First-principles data

We ran MS-PBEl on Li4CaSb2 [R-3m] and found that its calculated Eg^dir is 1.831 eV.
When Ta2Nb5Pd2 [P-1] is calculated with r2SCAN (remark: metallic, and in good metals electrons carry most of the heat), the bulk modulus divided by modulus of rigidity is 3.50, the longitudinal speed of sound is 4.83 km/s, the transverse speed of sound is 2.20 km/s, the mean acoustic wave velocity is 2.48 km/s, the ΘD is 286 K and the κph,min is 0.77 W/(m·K).
When Al on Cd's site in CdAlAsSe [R3m] is calculated with r2SCAN+rVV10 with HSE06 band edges, the (+1/0) defect level above the top of the valence band is 1.99 eV and the (+1/0) defect level below the bottom of the conduction band is 0.02 eV.
When Sc5Cu [C2/m] is calculated with r2SCAN, the elastic tensor component C46 is -4.9 GPa.
When AgZn14Ga [Amm2] is calculated with r2SCAN, the intraband plasma frequency is 7.68 eV, the root-mean-square Fermi velocity is 12.9 ×10⁵ m/s, the interconnect figure of merit ρλ is 11.3 ×10⁻¹⁶ Ω m², the ħω_p,min is 7.08 eV, the ωp,max is 8.56 eV and the ρλ product along the best axis is 9.97 ×10⁻¹⁶ Ω m².
When Ba2MgGa3Al4 [P-4m2] is calculated with r2SCAN, the CIELAB lightness is 81, the a* coordinate in CIELAB color space is 1, the CIE b* is -2 and the CIELAB chroma C* is 2.
When ordered SnSe0.5S1.5 [Cm] is calculated with r2SCAN+rVV10, the first-order pressure coefficient of the electronic gap is -6.7 meV/GPa, the calculated band-gap deformation potential dE_g/d ln V is 0.16 eV, the calculated derivative of the smallest direct gap with respect to ln V is -0.68 eV and the bulk modulus (K) is 24.7 GPa.
We ran r2SCAN+rVV10 on AgMn2InSe4 [I-42m] and found that its root-mean-square displacement of Ag along one axis at 298 K is 0.188 angstrom, its root-mean-square displacement of Mn along one axis at 298 K is 0.140 angstrom, its root-mean-square displacement of In along one axis at 298 K is 0.132 angstrom and its root-mean-square displacement of Se along one axis at 298 K is 0.133 angstrom.